crystal & space group & case & theory & remark & result \\
\hline
F-43m AlSb(110) on an I4/mmm XeF2(101) substrate & - & - & r2SCAN+rVV10 & - & work of interfacial separation 2.48 J/m²; shortest film–substrate distance 1.65 angstrom; interface dipole potential -1.10 eV \\
NaNp5S8 & I-4 & - & r2SCAN shifted to the HSE06 gap & - & n_∞ 2.84; ε_inf 8.07; index of refraction at 589 nm 3.64; Δn(λ → ∞) 0.047; optical anisotropy Δn (589 nm) 0.368; absorption threshold for vertical transitions at α = 1 μm⁻¹ 1.96 eV \\
Cs2SrAs2O7 & C2/c & - & r2SCAN shifted to the HSE06 gap & - & n_∞ 1.67; ε_inf 2.79; index of refraction at 589 nm 1.69; Δn(λ → ∞) 0.038; optical anisotropy Δn (589 nm) 0.040; Abbe number 55 \\
MgAgP & F-43m & - & r²SCAN & - & minimum silver–phosphorus bond distance d_min 2.64 angstrom; minimum magnesium–phosphorus bond distance d_min 2.64 angstrom \\
MnGe4 & Fmmm & - & MVS & - & density of states N(E) averaged over approximately E_F ± 0.4 eV 0.401 states/eV per atom; highest spin moment of any atom 2.572 Bohr magnetons \\
Zn(O2)F2 & P2/c & - & r2SCAN+rVV10 & - & m_h* (DOS) 29 m_e; effective DOS N_v (T = 300 K) 3.8e+21 cm^-3; energy separation to the next valence band of the same spin 0.00 eV \\
ordered Hg0.5Cd0.5S & Pmn2_1 & sulfur vacancy, Wyckoff 2a (0, 0.08, 0.62), at the chemical potential limit that most favors the defect & r2SCAN+rVV10 with HSE06 band edges & further charges may be stable & defect formation energy of the +2 charge state for E_F at the valence band edge -0.25 eV; defect formation energy of the 0 charge state for E_F at the valence band edge 1.03 eV \\
Sr3Pd20Si6 & Fm-3m & - & r²SCAN & - & absorption cross section per unit volume of a small sphere in water from 400 to 700 nm 20 μm²/μm³; absorption cross section per unit volume of a small sphere in water from 700 to 1350 nm 5.3 μm²/μm³ \\
Ag3BiSe4 & Pmn21 & - & WC & doubtful: it includes the strain energy of another functional's geometry & energy relative to the Pc phase 3.70 meV/atom \\
Ag2CuAl & Pmmm & - & LDA & - & density of states N(E) averaged over approximately E_F ± 0.2 eV 0.272 states/eV per atom; ⟨v_F⟩ 11.24 10⁵ m/s \\
La5AgS8 & I-4 & - & r²SCAN & - & r2SCAN E_g w/o SOC 1.86 eV \\
GaN–amorphous Sn0.3Si0.7O2 interface & - & - & dielectric-dependent PBE0 & a learned potential made the glass & computed insulator band gap 6.847 eV \\
PtAu2In4 & P-1 & - & r²SCAN & - & ΔE_f -0.34 eV/atom \\
HfRh3Zn2 & P-3m1 & - & PBEsol + spin-orbit coupling & - & ħω_p 3.9 eV; ⟨v_F²⟩^(1/2) 0.52 ×10⁶ m/s; N_↑(E_F) + N_↓(E_F) 0.30 per eV per atom; Eliashberg coupling constant λ 0.13; transport electron-phonon coupling constant 0.15; λ_tr-weighted median phonon energy 16 meV \\
CaAl2F8 & R-3 & - & a learned potential, on a structure that the potential relaxed and DFT didn't & - & MLIP-relaxed volume (no DFT relaxation) 11.78 Å3/atom; MLIP formation energy (MLIP-relaxed structure, no DFT relaxation) -3.956 eV/atom; energy relative to competing phases from a machine-learning potential, on a geometry optimized with the potential but not with DFT 63 meV/atom \\
Zr3Ti4As4 & Immm & - & r²SCAN & - & V/N 17.8 Å3/atom \\
Ca5Ag2Ga(110) & I4/mcm & Ag termination above 2 Ca and, on the other side, Ca4Ag2 termination above Ag & r²SCAN & - & γ_avg 0.73 J/m²; mean direction-averaged surface stress (tensile positive) 0.4 N/m \\
Au3Hg7 & Im-3m & - & r²SCAN & - & ΔE_f 0.02 eV/atom \\
Sr5ZnIn2 & Pbam & - & r²SCAN & - & C11 39.6 GPa; C12 11.1 GPa; C13 11.4 GPa; C22 42.5 GPa; C23 14.9 GPa; C33 51.4 GPa \\
Sc6C2NSe3 & C2/m & - & r²SCAN & - & mean Bader atomic volume of scandium 10.0 Å³; mean Bader atomic volume of carbon 18.6 Å³; mean Bader atomic volume of nitrogen 16.6 Å³; mean Bader atomic volume of selenium 25.9 Å³ \\
Cs4Pb3F10 & I4/mmm & - & r²SCAN & - & magnetic moment per atom 0.00 μ_B/atom \\
B1 barium selenide & - & - & vdW-DF3-opt2 & - & elastic stiffness c33 94.6 GPa; elastic stiffness c44 15.1 GPa; elastic stiffness c66 15.1 GPa \\
Y4PtGa12 & Im-3m & - & r²SCAN & - & real permittivity ε′ at 633 nm -5.3; absorptive part ε_2 of the complex permittivity for 633 nm light 26 \\
nickel germanide & P4/nmm & - & HSE06 & - & density of states N(E) averaged over approximately E_F ± 0.2 eV 0.233 states/eV per atom; ⟨v_F⟩ 8.026 10⁵ m/s \\